ZrAs2 (P4/nmm) by DFT (r2SCAN) → resistivity times mean free path along worst axis 47.1 ×10⁻¹⁶ Ω m²
Na2SrGeS4 (R3c) by rev-vdW-DF2 → formation energy -1.26 eV/atom
iron metagermanate clinopyroxene by r2SCAN+U → rms displacement at 298 K (Fe, a) 0.083 Å, rms displacement at 298 K (Fe, b) 0.078 Å, rms displacement at 298 K (Fe, c) 0.074 Å, rms displacement at 298 K (Ge, a) 0.066 Å, rms displacement at 298 K (Ge, b) 0.070 Å, rms displacement at 298 K (Ge, c) 0.066 Å
junction between Si$_{1-x}$Ge$_x$ (x = 0.84375) and Si$_{1-x}$Sn$_x$ (x = 0.125), (001) orientation, at the in-plane lattice constant of Si by HSE06 + spin-orbit coupling → electron barrier from the first layer into the second -0.343 eV, hole barrier from the first layer into the second 0.391 eV, theoretical first layer's gap 0.552 eV, theoretical second layer's gap 0.600 eV